DFT results

cubic double perovskite Sr2AlTaO6 | SevenNet-0+D3(BJ) (machine-learned potential) | cell volume V (Z = 4): 476.6 Å³
SnBi2Se4 [Cccm] | GFN1-xTB (tight binding) | cell volume V (28 atoms): 713.6 Å³
Li3SmAs2 [P-3m1] | r²SCAN | cell volume V: 108.2 Å³ | number of atoms in the cell: 6
monoclinic YScS2 [No. 8] | HSE06 | cell volume V: 155.2 Å³ | number of formula units Z: 2
tetragonal ZnSm2Y [No. 99] | PET-OMat-S (machine-learned potential) | cell volume V: 114.3 Å³ | number of formula units Z: 1
InGaAl2N4 [Pm] | MACE-MPA-0 (machine-learned potential) | cell volume V: 97.23 Å³ | number of formula units Z: 1 | volume per atom: 12.15 Å³
triclinic Ti8Al2BiSb [No. 2] | N12 | cell volume V: 206.6 Å³ | number of formula units Z: 1
β-CrPO4 [No. 63] | LDA (remark: not the ground state) | cell volume V: 237.8 Å³ | number of atoms in the cell: 24
monoclinic Li2TiS3 [No. 12] | r²SCAN | cell volume V: 394.8 Å³ | number of atoms in the cell: 24 | volume per atom: 16.45 Å³
monoclinic GeSiP2 [No. 8] | PBE+D3(BJ) | cell volume V: 467.0 Å³ | number of formula units Z: 6 | volume per atom: 19.46 Å³
hexagonal Re2C [No. 194] | vdW-DF3-opt2 | cell volume V (Z = 2): 69.36 Å³
rhombohedral RbLiClBr [No. 160] | RPBE | cell volume V (hexagonal axes, 12 atoms): 372.5 Å³
trigonal WSnS4 [No. 156] | LDA | cell volume V (6 atoms): 116.2 Å³
tetragonal CaCdZn6S8 [No. 111] | PBE | cell volume V (16 atoms): 353.8 Å³ | volume per atom: 22.11 Å³
cubic NiSn2 [No. 225] | OFR2 | cell volume V: 237.3 Å³ | number of atoms in the cell: 12
monoclinic MgSc5N6 [No. 12] | r²SCAN | cell volume V: 270.7 Å³ | number of formula units Z: 2 | volume per atom: 11.28 Å³
Ni7Ag [Fm-3m] | rev-vdW-DF2 | cell volume V: 367.2 Å³ | number of formula units Z: 4 | volume per atom: 11.47 Å³
monoclinic VO [No. 12] | r²SCAN | cell volume V (Z = 10): 205.6 Å³
trigonal Al3PAsSb [No. 156] | LDA | cell volume V: 140.2 Å³ | number of atoms in the cell: 6
Bi3Te2Se2 [C2/m] | r2SCAN+rVV10 | cell volume V (14 atoms): 460.7 Å³ | volume per atom: 32.91 Å³
tetragonal BaSc4Al5 [No. 123] | PET-MAD-S 1.6 (machine-learned potential) | cell volume V (Z = 1): 216.4 Å³
VCo5PdPt [Amm2] | r²SCAN | cell volume V (Z = 2): 195.4 Å³
Ti3Mo2 [R-3m] | optB88-vdW | cell volume V (hexagonal axes, Z = 3): 242.4 Å³
cubic K2ZrTeO6 [No. 225] | r²SCAN | cell volume V: 520.0 Å³ | number of formula units Z: 4